{"formula": "NbP4", "sg": "C2/c, monoclinic", "xc": "PBEsol, quasi-harmonic to first order, at constant pressure, with the electrons' part, if any", "heat capacity at constant pressure at 300 K by PBEsol [J/(mol K)]": 107.0}
{"formula": "Li7B2", "sg": "P-6m2, hexagonal", "xc": "PBEsol, harmonic, at constant volume", "harmonic lattice specific heat at 298 K computed with the PBEsol functional [J/(mol K)]": 177.3}
{"formula": "hexagonal K3Sb", "xc": "PBEsol", "lowest zone-center optical phonon frequency (negative if imaginary) [1/cm]": 37.03, "directionally averaged linear coefficient of thermal expansion (CTE) at 300 K [ppm/K]": 30.04, "CTE perpendicular to c at 300 K [ppm/K]": 31.11, "c-axis coefficient of thermal expansion (CTE) at 300 K [ppm/K]": 27.88, "Grüneisen coefficient at a temperature of 300 K": 1.202, "constant-pressure heat capacity at 300 K [J/(mol K)]": 101.44}
{"formula": "SrCaSi", "sg": "Pnma, orthorhombic", "case": "element: Sr", "xc": "a learned potential, harmonic, at constant volume, on a structure that the potential relaxed and DFT didn't", "harmonic heat capacity at 298 K by a learned potential [J/(mol K)]": 71.1}
{"formula": "MoSi2-type Hf2Cu", "xc": "PET-OMAD-S (machine-learned potential)", "lowest zone-center optical phonon frequency (negative if imaginary) [1/cm]": 120.9, "directionally averaged linear coefficient of thermal expansion (CTE) at 300 K [ppm/K]": 10.74, "Grüneisen coefficient at a temperature of 300 K": 1.638, "constant-pressure heat capacity at 300 K [J/(mol K)]": 74.16, "S(298.15 K) [J/(mol K)]": 129.06}
{"formula": "La2CF", "sg": "R-3m, rhombohedral", "xc": "r2SCAN+rVV10, harmonic", "r2SCAN first phonon gap ω_top/ω_bottom (no gap = 1)": 1.07, "E_ZPE (r2SCAN) [meV/atom]": 36.7, "DFT (r2SCAN) vibrational entropy at T = 298 K [J/(mol K)]": 125.6}
{"formula": "Ga2PAs", "sg": "P3m1", "xc": "PBEsol", "lowest zone-center optical phonon frequency (negative if imaginary) [1/cm]": 62.01, "directionally averaged linear coefficient of thermal expansion (CTE) at 300 K [ppm/K]": 5.320, "CTE perpendicular to c at 300 K [ppm/K]": 5.202, "c-axis coefficient of thermal expansion (CTE) at 300 K [ppm/K]": 5.556, "Grüneisen coefficient at a temperature of 300 K": 0.694, "constant-pressure heat capacity at 300 K [J/(mol K)]": 90.64, "measured": "GaP0.5As0.5 (alloy, F-43m): linear thermal expansion coefficient = 5.91 10⁻⁶/K (lattice constant measurements)"}
{"formula": "HfTa3C4", "sg": "Pm-3m", "xc": "PET-OMAD-S (machine-learned potential)", "directionally averaged linear coefficient of thermal expansion (CTE) at 300 K [ppm/K]": 5.552, "Grüneisen coefficient at a temperature of 300 K": 1.766, "constant-pressure heat capacity at 300 K [J/(mol K)]": 148.80, "S(298.15 K) [J/(mol K)]": 171.04}
{"formula": "NaAgBr2", "sg": "R-3m, rhombohedral", "case": "temperature: 300", "xc": "PET-OMAD, anharmonic (SCPH), at 300 K (on a structure that the potential relaxed and DFT didn't)", "volume at 300 K from SCPH with a machine-learned potential [Å³/atom]": 25.18, "SCPH vibrational entropy S_vib at 300 K (MLIP) [J/(mol K)]": 190.4}
{"formula": "LaRu3B2", "sg": "P6/mmm", "xc": "PBEsol", "directionally averaged linear coefficient of thermal expansion (CTE) at 300 K [ppm/K]": 8.365, "Grüneisen coefficient at a temperature of 300 K": 2.129, "constant-pressure heat capacity at 300 K [J/(mol K)]": 132.18, "S(298.15 K) [J/(mol K)]": 165.96}
{"formula": "Sc2Ta4O2Se11", "sg": "P-1, triclinic", "xc": "r2SCAN+rVV10, harmonic", "upper bound of the lowest-frequency phonon gap divided by its lower bound (r²SCAN including dispersion interactions, 1 without a gap)": 2.2, "E_ZPE (r2SCAN) [meV/atom]": 33.4, "DFT (r2SCAN) vibrational entropy at T = 298 K [J/(mol K)]": 665}
{"formula": "RuIr", "sg": "P4/mmm", "xc": "PET-OMAD-S (machine-learned potential)", "S(298.15 K) [J/(mol K)]": 63.26}
{"formula": "corundum-type Ti2O3", "sg": "R-3c, rhombohedral", "xc": "r2SCAN+rVV10, quasi-harmonic to first order, at constant pressure", "r2SCAN isobaric heat capacity at 300 K [J/(mol K)]": 97.5, "measured": "heat capacity = 95.8 J/(mol K) (298.15 K)"}
{"formula": "LiB2O3F", "sg": "R3, rhombohedral", "case": "element: F", "xc": "r2SCAN, harmonic, at constant volume", "Cv (r2SCAN, harmonic, T = 298 K) [J/(mol K)]": 95.2}
{"formula": "SrSn", "sg": "Cmcm", "xc": "PBEsol", "lowest zone-center optical phonon frequency (negative if imaginary) [1/cm]": 56.04, "directionally averaged linear coefficient of thermal expansion (CTE) at 300 K [ppm/K]": 15.81, "Grüneisen coefficient at a temperature of 300 K": 1.405, "constant-pressure heat capacity at 300 K [J/(mol K)]": 50.54, "S(298.15 K) [J/(mol K)]": 92.20}
{"formula": "delafossite YCuO2", "sg": "R-3m, rhombohedral", "xc": "PET-OMAD-S (machine-learned potential)", "S(298.15 K) [J/(mol K)]": 93.52}
{"formula": "cubic Na2S", "xc": "PBEsol", "lowest zone-center optical phonon frequency (negative if imaginary) [1/cm]": 186.2, "directionally averaged linear coefficient of thermal expansion (CTE) at 300 K [ppm/K]": 25.64, "Grüneisen coefficient at a temperature of 300 K": 1.341, "constant-pressure heat capacity at 300 K [J/(mol K)]": 72.69, "S(298.15 K) [J/(mol K)]": 95.73, "measured": "heat capacity = 79.45 J/(mol K) (298 K), standard entropy = 98 J/(mol K) (298 K)"}
{"formula": "Zr3Nb2Si4", "sg": "P4_12_12, tetragonal", "xc": "PET-MAD corrected by r2SCAN, by thermodynamic integration", "melting temperature [K]": 2433, "enthalpy of fusion from a DFT-corrected potential [kJ/mol]": 435.6, "solid-to-liquid volume change predicted by a DFT-corrected ML potential [%]": 7.6}
{"formula": "Be3ZnSe4", "sg": "P-43m, cubic", "xc": "LDA", "directionally averaged linear coefficient of thermal expansion (CTE) at 300 K [ppm/K]": 6.843, "Grüneisen coefficient at a temperature of 300 K": 0.854, "constant-pressure heat capacity at 300 K [J/(mol K)]": 166.80, "S(298.15 K) [J/(mol K)]": 198.16}
{"formula": "B1 LiH", "xc": "PBEsol", "remark": "doubtful", "directionally averaged linear coefficient of thermal expansion (CTE) at 300 K [ppm/K]": 27.63, "Grüneisen coefficient at a temperature of 300 K": 1.086, "constant-pressure heat capacity at 300 K [J/(mol K)]": 27.58, "S(298.15 K) [J/(mol K)]": 18.264, "measured": "linear thermal expansion coefficient = 34.3 10⁻⁶/K (298 K), heat capacity = 27.9 J/(mol K) (298.15 K), standard entropy = 20.01 J/(mol K) (298 K)"}
{"formula": "Gd2Cu5Ga12", "sg": "I4/mmm, tetragonal", "xc": "PBEsol, harmonic, at constant volume", "harmonic lattice specific heat at 298 K computed with the PBEsol functional [J/(mol K)]": 452}
{"formula": "matlockite (PbFCl)", "sg": "P4/nmm, tetragonal", "xc": "PET-OMAD-S (machine-learned potential)", "S(298.15 K) [J/(mol K)]": 120.09, "measured": "standard entropy = 121.8 J/(mol K) (298 K)"}
{"formula": "NdOs2B2", "sg": "Fddd, orthorhombic", "xc": "PBEsol, quasi-harmonic to first order, at constant pressure", "heat capacity at constant pressure at 300 K by PBEsol [J/(mol K)]": 102.5}
{"formula": "LiZr2MoIn2", "sg": "P4/mmm, tetragonal", "xc": "a learned potential, harmonic, at constant volume, on a structure that the potential relaxed and DFT didn't", "harmonic heat capacity at 298 K by a learned potential [J/(mol K)]": 140.4}